r²SCAN run on ScMgCo4 (F-43m), (111) surface, ending in Co over Sc and, on the other side, ending in Mg over 3 Co finished: mean specific surface energy = 1.97 J m-2, mean surface stress (fxx + fyy)/2 (tension positive) = 1.9 N/m
r²SCAN run on tetragonal BaPdIn2Sn (No. 107), (101) slab, top layer In, then Pd and, on the other side, top layer Ba, then In finished: mean specific surface energy = 0.74 J m-2, mean surface stress (fxx + fyy)/2 (tension positive) = 0.6 N/m
r²SCAN run on HoPdGa (Pnma), (100) surface, ending in Ho over Ho and, on the other side, ending in Ga over Pd finished: mean specific surface energy = 1.41 J m-2, mean surface stress (fxx + fyy)/2 (tension positive) = 0.8 N/m
r²SCAN run on rhombohedral AgTaO3 (No. 161), (01-18) slab, top layer O, then AgTaO finished: mean specific surface energy = 1.01 J m-2, mean surface stress (fxx + fyy)/2 (tension positive) = 1.2 N/m